Computed values

Formula & Space group & Case & Method & Remark & Result \\
\hline
SrAg$_{2}$GeS$_{2}$Se$_{2}$ & P1 & (010) biaxial strain, ε = -1% & r²SCAN & doubtful: the result may have an error that comes from the set-up or the analysis & maximum distance from S to its first-shell neighbors 2.818 Å \\
SnWMoS$_{6}$ & Cm & -1% [010] uniaxial strain & r2SCAN+D3(BJ) & - & maximum distance from S to its first-shell neighbors 2.622 Å; average transverse strain 0.195 % \\
C14H12O8S4 & P-1 & +0.5% uniaxial strain along [001] & r2SCAN+D3(BJ) & - & maximum distance from S to its first-shell neighbors 1.760 Å \\